According to PBEsol, HfZrNb2N4 (No. 25) has a volume of the conventional unit cell of 87.78 Å³ and a number of formula units Z of 1.

According to PBEsol, BaLa2HfO6 (P4/mmm) has a volume of the conventional unit cell of 167.7 Å³, a number of formula units Z of 1 and a volume per atom of 16.77 Å³.

At the HSE06 level, tricopper silicide (Cu3Si) (No. 221) shows a volume of the conventional unit cell of 47.99 Å³ and a number of formula units Z of 1.

According to r2SCAN+SOC, VPtGa (No. 107) has a volume of the conventional unit cell of 84.74 Å³ and a number of formula units Z of 2.

At the PBEsol level, SrSnO2 (No. 99) shows a volume of the conventional unit cell of 67.79 Å³ and a number of atoms in the cell of 4.

At the r2SCAN+U level, RbBaPuO4 (No. 107) shows a volume of the conventional unit cell of 258.3 Å³, a number of atoms in the cell of 14 and a volume per atom of 18.45 Å³.

According to HSEsol, CuGePS (No. 160) has a volume of the conventional unit cell (hexagonal axes) of 220.2 Å³ and a number of formula units Z of 3.

At the HSE06 level, Ca2Pt2Pd2P3 (No. 119) shows a volume of the conventional unit cell (Z = 2) of 320.7 Å³ and a volume per atom of 17.82 Å³.

According to PBEsol, Cs4F2ICl (No. 128) has a volume of the conventional unit cell of 572.9 Å³ and a number of formula units Z of 2.

At the PBE level, TbCo4B4 (No. 137) shows a volume of the conventional unit cell of 175.3 Å³ and a number of atoms in the cell of 18.

At the LDA level, BaMgPF (P4/nmm) shows a volume of the conventional unit cell of 167.2 Å³ and a number of formula units Z of 2.

According to RPBE, wurtzite indium arsenide (No. 186) has a volume of the conventional unit cell of 124.3 Å³ and a number of atoms in the cell of 4.

At the PBE level, InBSF4 (No. 216) shows a volume of the conventional unit cell (Z = 4) of 376.7 Å³.

According to r2SCAN, V2CoGeSb (P-6m2) has a volume of the conventional unit cell (Z = 1) of 79.70 Å³.

According to PET-MAD-S 1.6 (machine-learned potential), Na6OPo2 (No. 164) has a volume of the conventional unit cell (Z = 1) of 221.5 Å³ and a volume per atom of 24.61 Å³.

At the r2SCAN level, AsSe2 (C2) shows a volume of the conventional unit cell (Z = 8) of 694.1 Å³.